When Bi2SiO5 (Cmc21, no. 36) is calculated with PBE0, the heat of formation is -1.84 eV per atom.